Compound & Space group & experiment & Functional & Superconducting Tc within the isotropic approximation to Eliashberg theory [K] \\
\hline
Ti2AlN & P63/mmc & - & isotropic Eliashberg theory in PBEsol & 0.0 \\
AgAu₄ & I4/m & - & isotropic Eliashberg theory in PBEsol & 0.0 \\
CaZrHg₆ & Fm3̄m & - & isotropic Eliashberg theory in PBEsol & 1.8 \\
Y₄CuS₃ & I4/mmm & - & isotropic Eliashberg theory in PBEsol & 0.3 \\
technetium & P3̄m1 & Tc (hexagonal, P63/mmc): superconducting temperature 7.8 K & isotropic Eliashberg theory in PBEsol & 15.6 \\
YRh₆Si₄ & P6̄m2 & - & isotropic Eliashberg theory in PBEsol & 0.0 \\